[r2SCAN] MoS3 in Imma: cell volume V (Z = 4) = 308.3 Å³
[PBE] ScAl3C3 in P63/mmc: unit cell volume (Z = 2) = 164.2 Å³
[MACE-MPA-0 (machine-learned potential)] Y2BiO2 in I4/mmm: cell volume (10 atoms) = 205.4 Å³
[MACE-MPA-0 (machine-learned potential)] Ti2N2O in I4/mmm: volume of the conventional unit cell = 144.8 Å³, number of atoms in the cell = 10